DFT results

- Nb3SnS5Se3 (P3m1), at 1.5 GPa: TASK density of states within about 0.4 eV of the Fermi level 0.456 states/eV per atom
- wurtzite InP (P6<sub>3</sub>mc), indium-site manganese, 1 in 18: r²SCAN+rVV10 net spin moment of the cell 4 μB, largest spin moment on one atom 3.970 μB
- WLa<sub>2</sub>O<sub>6</sub> (C2/c): r2SCAN meta-GGA elastic constant (C11) 164 GPa, elastic constant (C12) 63.3 GPa, elastic constant (C13) 79.2 GPa, elastic constant (C22) 173 GPa, elastic constant (C23) 75.4 GPa, elastic constant (C33) 200 GPa
- NpLuBa<sub>2</sub>O<sub>6</sub> (Fm-3m): r²SCAN+U field gradient Vzz (Ba) 0.51 ×10²¹ V/m², field gradient's asymmetry (Ba) 0.00, quadrupole coupling size (Ba) 2.90 MHz, highest NQR line (Ba) 1.45 MHz, field gradient Vzz (Lu) 1.21 ×10²¹ V/m², field gradient's asymmetry (Lu) 0.00
- BiGeSe4 (C2/c): r²SCAN+rVV10 density 5.43 g/cm³, energy above competing phases 58 meV/atom, cohesive energy 3.18 eV/atom
- BiZnCaSb (I4/mmm): r2SCAN meta-GGA lattice constant a 4.426 Å, lattice constant c 22.00 Å, density 6.721 g/cm³, mean distance to the nearest neighbour 3.011 Å, shortest distance from Sb to its first shell of neighbours 2.779 Å, longest distance from Sb to its first shell of neighbours 2.779 Å
- zinc-blende GaAs, diffusion of interstitial sulfur, q = 0: CCSD(T) embedded in RPA+ (remark: The region's orbitals weren't clearly set apart from the rest in both structures, so the two regions may not be alike) migration barrier (in all three dimensions) 0.84 eV
- YNiGa3 (I-4m2): r2SCAN meta-GGA resistivity times mean free path along worst axis 14.0 ×10⁻¹⁶ Ω m²
- non-crystalline LaSiO (atomic ratio La:Si:O = 18.2:18.2:63.6), oxygen self-interstitial: HSE06 hybrid DFT (remark: this method missed its lab check; a learned potential made the glass; only 2 of 6 sites gave a value) standard deviation over sites of the vertical level above valence band (charge 0 to +1) 0.01 eV
- xenotime YPO<sub>4</sub>: r2SCAN meta-GGA rms displacement along one axis at 0 K (Y) 0.034 Å, rms displacement along one axis at 0 K (P) 0.038 Å, rms displacement along one axis at 0 K (O) 0.055 Å
- RhNaRb<sub>2</sub>H<sub>6</sub> (P-3m1): r2SCAN meta-GGA rms displacement along one axis at 298 K (Rb) 0.166 Å, rms displacement along one axis at 298 K (Na) 0.166 Å, rms displacement along one axis at 298 K (Rh) 0.125 Å, rms displacement along one axis at 298 K (H) 0.194 Å
- Hf3Ni2Si3Ge (Cm): PET-OMat-S (machine-learned potential) formation energy -0.72 eV per atom
- GaAsHBr (P3m1): HSE06+D3 calculated least direct gap 2.05 eV, calculated band gap with spin-orbit coupling 1.91 eV, density 4.24 g/cm³, energy above competing phases 44 meV/atom
- ScPt (110)/BeSe (110) interface: r²SCAN+rVV10 (remark: this method failed a lab check: work of separation) work of separation 0.915 J/m²
- D023 Al<sub>3</sub>Hf: r2SCAN meta-GGA shear modulus 90 GPa, Young's modulus 215 GPa
- LaY2Sn (P4/mmm): r2SCAN meta-GGA permittivity at 633 nm (ε1) -3.6, permittivity at 633 nm (ε2) 17
- Zn<sub>2</sub>Tl<sub>3</sub>Cl<sub>2</sub>F<sub>5</sub> (I4/mmm): r²SCAN+rVV10 nearest neighbours (Zn–F) 1.98 Å, nearest neighbours (Zn–Cl) 2.38 Å, nearest neighbours (Tl–F) 2.89 Å
- Sn<sub>2</sub>ZrS<sub>4</sub>Se<sub>2</sub> (P3m1), -3% uniaxial strain along [11-20]: rVV10 (remark: without LO-TO splitting) highest zone-center phonon frequency 330 cm⁻¹
- In<sub>5</sub>ZrY<sub>4</sub> (P4/mmm): r2SCAN meta-GGA states at the Fermi level per eV per atom of its element (Y 4d) 0.78, states at the Fermi level per eV per atom of its element (Zr 4d) 1.26, states at the Fermi level per eV per atom of its element (In 5s) 0.035, states at the Fermi level per eV per atom of its element (In 5p) 0.24
- Y<sub>2</sub>S<sub>3</sub> (Fddd): TASK calculated band gap 2.96 eV [measured: Y2S3 (monoclinic, P21/m): band gap = 2.58 eV]
- ZnRhY<sub>2</sub> (P2<sub>1</sub>/m): r2SCAN meta-GGA shear modulus 20.1 GPa, Young's modulus 55.6 GPa, Poisson ratio 0.38, density 6.45 g/cm³, hydrostatic bulk modulus 77.0 GPa, universal anisotropy index 0.68
- Ti<sub>3</sub>Sm<sub>3</sub>O<sub>8</sub>Se<sub>2</sub> (P2<sub>1</sub>/m): r²SCAN+U mean electron effective mass 2.00 electron masses
- Bi<sub>3</sub>KO<sub>4</sub>Cl<sub>2</sub> (Amm2): r2SCAN meta-GGA mean electron effective mass 0.60 electron masses
- TlRbI<sub>4</sub> (Pnna), start: r²SCAN: GW (G₀W₀@r²SCAN) calculated band gap 3.45 eV
- Mg<sub>3</sub>Rb<sub>2</sub>SiAs<sub>4</sub> (C222): r²SCAN+rVV10 field gradient Vzz (Rb) -2.41 ×10²¹ V/m², field gradient's asymmetry (Rb) 0.83, quadrupole coupling size (Rb) 7.78 MHz, highest NQR line (Rb) 4.31 MHz, field gradient Vzz (Si) 0.145 ×10²¹ V/m², field gradient's asymmetry (Si) 0.07
- Ni<sub>3</sub>Ta<sub>2</sub> (P4/nmm): r2SCAN meta-GGA shear modulus 90.7 GPa, Young's modulus 241 GPa, Poisson ratio 0.33, density 13.3 g/cm³, hydrostatic bulk modulus 232 GPa, universal anisotropy index 0.74
- Pt<sub>6</sub>Si<sub>5</sub> (001)/AgYTe<sub>2</sub> (100) interface: r²SCAN+rVV10 shortest distance across 2.62 Å, interface dipole -0.345 eV
- BaNa<sub>4</sub>P<sub>2</sub> (R-3m): DFT (PBEsol) elastic constant C13 15.07 GPa, elastic constant C33 48.41 GPa, elastic constant C44 17.10 GPa, Poisson's ratio (Hill average) 0.244, longitudinal speed of sound in a polycrystal 4.507 km/s, transverse speed of sound in a polycrystal 2.621 km/s
- CsAlS<sub>2</sub>O<sub>8</sub> (P-3m1), electrons: r²SCAN+SOC Seebeck coefficient at 900 K (doping 1e+18 per cm³) -551 μV/K, Seebeck coefficient at 900 K (doping 1e+19 per cm³) -354 μV/K, Seebeck coefficient at 900 K (doping 1e+20 per cm³) -169 μV/K
- Zr<sub>3</sub>GeO<sub>8</sub> (I-42m): r2SCAN meta-GGA highest polar longitudinal frequency 797 cm-1
- ZrCu<sub>2</sub>F<sub>8</sub> (I222): HSE06 hybrid DFT calculated least direct gap 5.49 eV
- RhScBi<sub>2</sub>O<sub>6</sub> (P2<sub>1</sub>/c): r2SCAN meta-GGA distance to the next valence band 0.00 eV